Computed values

Compound & Symmetry & Case & Functional & Remark & Result \\
\hline
Ba2Mg6Si2Ge & Imm2 & - & DFT-r2SCAN & - & volume 26.0 Å³ per atom \\
V2O(PO4) & I41/amd & (110) surface, ending in OP over V2O4 & DFT-r2SCAN & - & work function 4.00 eV \\
KNOF2 & Pnma & - & DFT-HSE06 & - & calculated least direct gap 5.12 eV \\
SrCd2P2 & P-3m1 & - & r2SCAN+SOC & - & undoped Seebeck coefficient (600 K) -486 μV/K; undoped Seebeck coefficient (900 K) -300 μV/K \\
C4H12F3FeN2O4S & P-1 & - & r2SCAN+rVV10 & - & electrons per atom (filled shells, C 2p) 2.9; band centre from the valence band top (filled shells, C 2p) -4.90 eV; electrons per atom (filled shells, O 2p) 4.9; band centre from the valence band top (filled shells, O 2p) -2.82 eV; electrons per atom (filled shells, S 3p) 1.2; band centre from the valence band top (filled shells, S 3p) -6.02 eV \\
LaAg2Sn2 & I4/mmm & - & revTPSS & - & calculated band gap 0.00 eV \\
CePdGa & Pnma & - & DFT-r2SCAN & - & plasma frequency 2.50 eV; rms Fermi velocity 2.84 ×10⁵ m/s; resistivity times mean free path 25.2 ×10⁻¹⁶ Ω m²; lowest plasma frequency 2.33 eV; highest plasma frequency 2.69 eV; resistivity times mean free path along best axis 22.1 ×10⁻¹⁶ Ω m² \\
Y2Zn7In & P-4m2 & - & DFT-r2SCAN & - & states at the Fermi level 0.46 per eV per atom \\
amorphous Si71Zr23P6 oxide & - & - & r2SCAN+rVV10 & a learned potential made the glass; the cells have voids; this method failed its lab check; its conductivities tend to be low & Allen-Feldman thermal conductivity at 300 K 0.726 W/(m K); thermal diffusivity at 300 K 0.410 mm²/s \\
BaAgVTe3 & P21/m & - & r2SCAN+rVV10 & - & field gradient Vzz (Ag) 1.00 ×10²¹ V/m²; field gradient's asymmetry (Ag) 0.46; field gradient Vzz (Ba) 2.72 ×10²¹ V/m²; field gradient's asymmetry (Ba) 0.63; quadrupole coupling size (Ba) 15.5 MHz; highest NQR line (Ba) 8.25 MHz \\
t-HfO2 & - & hole carriers & HSE06+SOC & - & Seebeck coefficient at 900 K (doping 1e+18 per cm³) 907 μV/K; Seebeck coefficient at 900 K (doping 1e+19 per cm³) 708 μV/K; Seebeck coefficient at 900 K (doping 1e+20 per cm³) 510 μV/K; Seebeck coefficient at 900 K (doping 1e+21 per cm³) 314 μV/K \\
CdZn7Se8 & P3m1 & - & MACE-MPA-0 (machine-learned potential) & - & shear modulus (Hill average) 23.41 GPa; Young's modulus (Hill average) 61.58 GPa; elastic constant C11 88.39 GPa; elastic constant C12 43.44 GPa; elastic constant C13 32.31 GPa; elastic constant C33 107.4 GPa \\